Computed values

Cu6 S8 Ta1 V1 (P-4m2, tetragonal), hole carriers | r2SCAN + SOC (remark: The undoped crystal's own electrons and holes change the coefficient by 10 μV/K or more up to 10¹⁸ per cm³ at 900 K, and the second set's often at heavier doping and lower temperature too. Those values hang on the gap, and on giving electrons and holes the same relaxation time. r2SCAN usually makes a gap too narrow. HSE06 gives these bands a gap of 2.14 eV) | thermopower at room temperature for a doping level of 1e+18 cm⁻³: 571 μV/K | thermopower at room temperature for a doping level of 1e+19 cm⁻³: 377 μV/K | thermopower at room temperature for a doping level of 1e+20 cm⁻³: 206 μV/K | thermopower at room temperature for a doping level of 1e+21 cm⁻³: 76 μV/K
WMoTeSe3 (P3m1), (10-13) surface | DFT (r2SCAN) (remark: may be polar) | surface energy per unit area: 0.82 J m⁻²
C3 Mo2 W1 (P-62m, hexagonal), neutral boron interstitial, 36-site supercell | SCAN+rVV10 | density of states N(E) averaged over approximately E_F ± 0.4 eV: 0.147 states/eV per atom
Pd9 Y2 Zn1 (P4/mmm, tetragonal) | DFT (r2SCAN) | electric field gradient V_zz at Zn: -0.42 ×10²¹ V/m² | EFG asymmetry parameter η at the Zn site: 0.00 | magnitude of the Zn quadrupole coupling constant: 1.25 MHz | highest Zn NQR frequency: 0.374 MHz
La4Co3Ge8 (Pmm2) | DFT (r2SCAN) | Bader volume averaged over La sites: 21.8 Å^3 | Bader volume averaged over Co sites: 14.4 Å^3 | Bader volume averaged over Ge sites: 22.1 Å^3
bismuth thiophosphate (Ibca, orthorhombic) | DFT (r2SCAN) | formation energy from the elements: -0.37 eV atom⁻¹
defect chalcopyrite CdAl2S4 (I-4) | DFT (r2SCAN) (remark: signs depend on the cell's orientation) | piezoelectric coefficient d14: 7.2 pC/N | piezoelectric coefficient d15: -3.1 pC/N | piezoelectric coefficient d31: -2.6 pC/N | piezoelectric coefficient d36: 8.7 pC/N
palladium selenate (C2/c, monoclinic) | a photodiode's simulation (drift-diffusion, with HSE06's gap and AMSET on r2SCAN's bands) | photodiode quantum efficiency (QE) at 193 nm: 100 %
La2Bi2Ti3O12 (Fmm2) | DFT (r2SCAN) | powder SHG coefficient: 2.26 pm/V | largest nonlinear optical coefficient d with fundamental and second harmonic polarised in the same direction: 3.80 pm/V | Miller's delta: 0.021 pm/V
vanadium aluminum carbide MAX phase, ε_biax = -1.5% in the (10-10) plane | vdW-DF-cx | theoretical energy gap: 0.00 eV [experimental value: unstrained V2AlC (MAX phase, P63/mmc): band gap 0 eV (a metal, no gap)]
Ba3 Cu4 Sb4 (C2/m, monoclinic) | the Boltzmann equation for a metal (r2SCAN, scaled by Ziman's formula, with PBEsol's spin-orbit correction) | electrical resistivity due to phonon scattering at 77 K in the Ziman approximation, using r2SCAN with any correction for spin-orbit interaction: 23.80 micro-ohm cm
BaAl2Se4 (P4/nbm), (310) surface, ending in 0.5 Se (out of 2 Se) over half a plane of Ba, 0.5 Se (out of 2 Se), half a plane of Al, 1.5 Se (out of 2 Se), half a plane of Ba, 1.5 Se (out of 2 Se) and 2 Al | r2SCAN+rVV10 | surface energy per unit area: 0.48 J m⁻²